{"formula": "magnesium germanium phosphide (MgGeP2)", "sg": "No. 122", "case": "pair: Ge Mg", "xc": "a learned potential, in random cells that it relaxed and DFT didn't", "chemical ordering energy from an ML potential on its own optimized structures, without DFT reoptimization [meV/atom]": 118}